Crystal  Space group  Method  Size of the Mo NMR quadrupolar coupling CQ [MHz]  Highest ν_NQR(Mo) [MHz]
Nb₄MoSi₃  I4/mcm  r²SCAN  2.45  0.735